K3ErSi3O10H2 in No. 62, H-site vacancy, in the growth regime where the defect forms most readily
functional: r²SCAN with HSE06 band edges
formation energy for EF in the middle of the band gap: 0.38 eV

vacancy-ordered double perovskite cesium hexabromostannate(IV) in No. 225
functional: r²SCAN
modulus of rigidity (G): 6 GPa
Young's modulus: 16 GPa

Sc5CuS4 in No. 12
functional: r²SCAN
real part of the dielectric function at 633 nm: -6.5
Im(ε) at 633 nm: 9.9

RbAgPuCl6 in P-31c
functional: r²SCAN+rVV10
absolute local spin moment on Pu including SOC: 3.68 Bohr magnetons
net spin moment with SOC: 3.84 μB per formula unit

C12H12O4 in No. 4
functional: r²SCAN+rVV10
energy above the ground-state hull: 203 meV atom⁻¹
cohesive energy Ec: 5.01 eV atom⁻¹
theoretical density: 1.57 g cm⁻³

SnIrNi14 in No. 38
functional: r²SCAN
Vzz at the Sn nucleus: -11.3 ×10²¹ V/m²
ηQ(Sn): 0.48

HfEr2S5 in No. 62, Al substitutional on Hf, in the growth regime where the defect forms most readily
functional: r²SCAN with HSE06 band edges
remark: further charges may be stable
formation energy at the VBM for charge state +1: 0.23 eV
formation energy at the VBM for charge state -1: 1.81 eV

Cr3V5 in No. 155
functional: SevenNet-0 (machine-learned potential)
enthalpy of formation: -0.14 eV atom⁻¹

SnAlAgTe4 in No. 82, hole-type charge carriers
functional: r²SCAN with spin–orbit coupling
remark: The undoped crystal's own electrons and holes change the coefficient by 10 μV/K or more up to 10¹⁹ per cm³ at 900 K, and the second set's often at heavier doping and lower temperature too. Those values hang on the gap, and on giving electrons and holes the same relaxation time. r2SCAN usually makes a gap too narrow. HSE06 gives these bands a gap of 0.96 eV
maximum S²σ/τ at 300 K for abs(S) ≥ 100 μV/K: 2.7 ×10¹⁰ W/(m K² s)
maximum S²σ/τ at 600 K for abs(S) ≥ 100 μV/K: 22 ×10¹⁰ W/(m K² s)

Au2Nb in No. 191
functional: r²SCAN
real part of the dielectric function at 633 nm: -8.2
Im(ε) at 633 nm: 42

RbKAuBi in Ama2
functional: r²SCAN+D3(BJ)-ATM
static relative permittivity: 13.0

BaLa2ZnS5 in I4/mcm, Dy on La's site, in the growth that favours it most
functional: r²SCAN with HSE06 band edges
formation energy at the VBM for charge state +1: 0.38 eV
formation energy at the VBM for charge state 0: 0.51 eV